Computed values

Task: estimate the DFT (PBEsol) result for Ga2AlAsTe3 (Cm).
Answer: unit cell volume (14 atoms) 393.4 Å³ and volume per atom 28.10 Å³

Q: What does PET-OMat-S (machine-learned potential) give for MnFe8Co3Pd4 intermetallic (P4mm)?
A: The volume of the unit cell (Z = 1) is 202.3 Å³ and the volume per atom is 12.64 Å³.